## NiZnSSe (Cm)
MACE-MPA-0 (machine-learned potential) results
cell volume (Z = 2): 157.8 Å³
volume per atom: 19.72 Å³

## AsIn₂S (P4/mmm)
r2SCANh results
cell volume: 88.84 Å³
number of formula units Z: 1
volume per atom: 22.21 Å³

## Ca₈Ir (Fm3̄m)
DFT-PBEsol results
unit cell volume (Z = 4): 1343 Å³
volume per atom: 37.29 Å³

## Pd₉SbSi₂ (P4/mmm)
DFT-r2SCAN results
unit cell volume: 178.3 Å³
number of formula units Z: 1

## MnTe₂ (manganese ditelluride) (P6₃/mmc)
DFT (LDA) results
remark: not the ground state
unit-cell volume: 146.8 Å³
number of atoms in the cell: 6

## Hg₃SSeTe (P2₁)
DFT (LDA) results
unit cell volume (12 atoms): 343.9 Å³

## Si₃Sn (P4̄m2)
PET-OMAD-S (machine-learned potential) results
cell volume: 92.77 Å³
number of formula units Z: 1
volume per atom: 23.19 Å³

## SrGeO2 (Pmmn)
DFT-r2SCAN results
cell volume (8 atoms): 155.6 Å³
volume per atom: 19.45 Å³

## AsAu₂Cs₃NaP (Pm)
DFT-PBEsol results
remark: doubtful: it relaxed to a cell whose proportions differ from the given one's by over 8%
volume of the conventional unit cell: 286.2 Å³
number of formula units Z: 1

## C₆H₄O₄S₂ (P1)
r2SCAN+D4 results
cell volume V: 209.6 Å³
number of atoms in the cell: 16
volume per atom: 13.10 Å³

## HgSe₂Te₄Zn₅ (P3m1)
PET-MAD-S 1.6 (machine-learned potential) results
cell volume V (12 atoms): 331.7 Å³

## Mo₄W (C2/m)
DFT-r2SCAN results
cell volume: 157.5 Å³
number of formula units Z: 2
volume per atom: 15.75 Å³

## 1T-NbTe2 (P-3m1)
rVV10 results
unit cell volume (Z = 1): 83.98 Å³

## Co₃Ni (P6₃/mmc)
DFT-r2SCAN results
volume of the unit cell: 84.80 Å³
number of formula units Z: 2
volume per atom: 10.60 Å³

## LaOPZn (R3̄m)
MACE-MPA-0 (machine-learned potential) results
unit cell volume (hexagonal axes): 447.3 Å³
number of atoms in the cell: 24

## F₃HgTl (R3m)
DFT-r2SCAN results
volume of the unit cell (hexagonal axes, 15 atoms): 277.0 Å³